Computed values

When ordered Ba0.2Ca0.8Se in C2/m, monoclinic is calculated with r2SCAN+rVV10, the nearest-neighbour bond length d(Ca–Se) is 2.92 angstrom and the nearest-neighbour bond length d(Ba–Se) is 3.16 angstrom.

We ran hybrid DFT (HSE06) on Ag2MgScF7 in Imm2, orthorhombic and found that its calculated minimum direct band gap is 4.20 eV and its calculated band gap including spin-orbit coupling is 4.03 eV.

When BAl2InN3P in Amm2 is calculated with hybrid DFT (HSE06), the calculated VBM–CBM gap is 1.09 eV.

We ran hybrid DFT (HSE06) on MnTiVO4 in Cm, monoclinic (remark: not the ground state) and found that its calculated VBM–CBM gap is 0.00 eV.

When W substituting for Nb (site 1 of 4) in Ta2Nb4As3P3 in Cm (1 in 12) is calculated with DFT-PBEsol, the substitution energy is 1.26 eV.

When SrPtOsO6 in P312 is calculated with hybrid DFT (HSE06), the calculated minimum direct band gap is 1.43 eV.

When Ba3CaHf2O8 in P-3m1, trigonal is calculated with DFT (r2SCAN), the calculated VBM–CBM gap is 4.36 eV.

We ran DFT (r2SCAN) on Rh2Au3Zn4 in P-3m1, trigonal and found that its Re εr at 633 nm wavelength is -7.3 and its ε2 at 633 nm is 13.

We ran r2SCAN+rVV10 on a (100) slab of LiUF5 in I41/a, tetragonal and found that its surface energy σ is 0.74 J m-2.

We ran DFT (r2SCAN) on ordered Ta0.5Nb2.5Ru in I4/mmm, tetragonal (remark: metallic, and in good metals electrons carry most of the heat) and found that its K/μ is 2.59, its longitudinal wave speed cL is 5.62 km s⁻¹, its shear wave velocity is 2.84 km s⁻¹, its average elastic wave velocity vm is 3.18 km s⁻¹, its θD is 370 K and its glass limit of κ_lat is 0.96 W/m·K.

When Co3VSe2S2 in Cmm2, orthorhombic is calculated with DFT (r2SCAN), the formation energy from the elements is -0.58 eV per atom.

We ran DFT (r2SCAN) on a neutral Ru vacancy in NbRu2Cu in P4/mmm (32-atom cell) and found that its mean radial displacement of the defect's first coordination shell (positive outward) is -0.013 angstrom and its maximum displacement of a host atom from its unrelaxed position is 0.092 angstrom.